According to r2SCAN+rVV10, Mg9Sb2AsN3 (P-3m1) has a total spin moment per formula unit of 0.00 μB. According to r²SCAN, Ag3Cl4 (Pm-3m, No. 221) has a total spin moment per formula unit of 0.00 μB. According to GGA-PBE, MgCoO2 (Cm, No. 8) (remark: not the ground state) has a total spin moment per formula unit of 3.0 μB. According to optB86b-vdW, MgPdI6 (P312, No. 149) has a total spin moment per formula unit of 0.00 μB. At the r²SCAN level, TiTaRh2 (P4/mmm, No. 123) shows a total spin moment per formula unit of 0.00 μB. According to r²SCAN, HfNiAl (P-62m, No. 189) has a total spin moment per formula unit of 0.00 μB. At the r²SCAN level, CaHf3N4 (Cmmm, No. 65) shows a total spin moment per formula unit of 0.00 μB. At the OFR2 level, TiV3O6 (R3, No. 146) (remark: other calculations of this phase find no net moment) shows a total spin moment per formula unit of 7.00 μB. According to GGA-PBE, NpPtB2 (R-3m, No. 166) has a total spin moment per formula unit of 3.62 μB. At the r²SCAN level, YRh5Sn2 (Immm, No. 71) shows a total spin moment per formula unit of 0.79 μB. At the PBE+U level, Bi3MnNbO9 (P2_1, No. 4) (remark: another spin order may be lower) shows a total spin moment per formula unit of 3.00 μB. According to r²SCAN, NaBaNiGe (Cmcm, No. 63) has a total spin moment per formula unit of 0.00 μB. According to AM05+SOC, Sc2ZrCo3 (P4/mmm) (remark: another spin order may be lower) has a total spin moment per formula unit of 1.13 μB. At the r²SCAN level, SrCoNiSi2 (I-4m2, No. 119) shows a total spin moment per formula unit of 0.00 μB. At the GGA-PBEsol level, L12 CoPt3 shows a total spin moment per formula unit of 2.85 μB. According to r²SCAN, VPt2Al (Fm-3m, No. 225) (remark: another spin order may be lower) has a total spin moment per formula unit of 2.37 μB. According to r2SCAN+D4, C7H5N3S2 (P1, No. 1) has a total spin moment per formula unit of 0.00 μB. At the mBEEF level, HoFe3B2 (P6/mmm, No. 191) (remark: other calculations of this phase find no net moment) shows a total spin moment per formula unit of 8.38 μB. At the r²SCAN level, K2HfI6 (P-3m1) shows a total spin moment per formula unit of 0.00 μB. According to AM05, Pt2FeNi2Si2 (C2/m, No. 12) (remark: another spin order may be lower) has a total spin moment per formula unit of 2.37 μB. At the GGA-PBE level, RbZnP (P63/mmc) shows a total spin moment per formula unit of 0.00 μB. At the r²SCAN level, Fe4Ni (R-3m, No. 166) shows a total spin moment per formula unit of 12.03 μB. According to r2SCAN+U, Ag7CrF12 (R-3) has a total spin moment per formula unit of 1.0 μB. At the r²SCAN level, Fe2CuGe (F-43m, No. 216) shows a total spin moment per formula unit of 0.00 μB.